Computed values

At the DFT-r2SCAN level, Hf2Pd3 (C2/m) shows a D(E_F) of 0.44 per eV per atom. According to DFT-r2SCAN, La3Ir2Si4 (C2/m) has a D(E_F) of 0.36 per eV per atom. At the DFT-r2SCAN level, Co3Rh2Ga8 (Cmmm) shows a D(E_F) of 0.40 per eV per atom. According to DFT-r2SCAN, Ca2Ir3Ga9 (C2/c) has a D(E_F) of 0.33 per eV per atom. At the DFT-r2SCAN level, YScAu4Ga2 (R-3m) shows a D(E_F) of 0.42 per eV per atom. According to DFT-r2SCAN, Y3RuRh2 (Cmmm) has a D(E_F) of 0.35 per eV per atom. At the DFT-r2SCAN level, Pt2MnIn (Pmmn) shows a D(E_F) of 0.25 per eV per atom. According to DFT-r2SCAN, Ti3CTe3 (P2_1/m) has a D(E_F) of 0.37 per eV per atom. According to DFT-r2SCAN, V6GaSn (Pm-3) has a D(E_F) of 0.83 per eV per atom. According to DFT-r2SCAN, CePdGeH (P4/nmm) has a D(E_F) of 0.61 per eV per atom. According to DFT-r2SCAN, NdNi4B (P6/mmm) has a D(E_F) of 0.37 per eV per atom. At the r2SCAN+rVV10 level, Bi4CuTe7 (P-3m1) shows a D(E_F) of 0.57 per eV per atom. According to DFT-r2SCAN, Sr3In2Ga2 (C2/m) has a D(E_F) of 0.36 per eV per atom. According to DFT-r2SCAN, Cu3Te2 (P2_1/m) has a D(E_F) of 0.39 per eV per atom. According to DFT-r2SCAN, LaYAu2Ge2 (P3m1) has a D(E_F) of 0.16 per eV per atom. According to DFT-r2SCAN, Mg3Ag2Zn7 (R-3m) has a D(E_F) of 0.20 per eV per atom. At the DFT-r2SCAN level, GdNi12B6 (Cmc2_1) shows a D(E_F) of 0.44 per eV per atom. According to DFT-r2SCAN, Y4MgRh (F-43m) has a D(E_F) of 0.87 per eV per atom. According to DFT-r2SCAN, TbPdAl (Pnma) has a D(E_F) of 0.43 per eV per atom. According to DFT-r2SCAN, Ni5Cu2Al (I4/mmm) has a D(E_F) of 0.56 per eV per atom. At the DFT-r2SCAN level, Sr3Pd2Pt7 (R-3m) shows a D(E_F) of 0.53 per eV per atom. According to DFT-r2SCAN, Ca2Au3Ge (Pmm2) has a D(E_F) of 0.32 per eV per atom. According to DFT-r2SCAN, YScCu10 (Pmmm) has a D(E_F) of 0.49 per eV per atom. At the DFT-r2SCAN level, Y2Si (Cmcm) shows a D(E_F) of 0.27 per eV per atom.